Compound  Space group  Functional  Remark  Formation energy per atom [eV per atom]
Rh7Zn  Fm-3m  r²SCAN  -  -0.1
scandium indium selenide Sc3In2Se6  C2/m  HSE  doubtful: it includes the strain energy of another functional's geometry  -1.4